{"formula": "As2Te3 (arsenic telluride)", "sg": "C2/m", "xc": "PBE+D4", "cell volume [Å³]": 558.0, "number of atoms in the cell": 20}
{"formula": "ZrSnGe", "sg": "Cmcm", "xc": "r2SCAN meta-GGA", "cell volume (12 atoms) [Å³]": 247.3}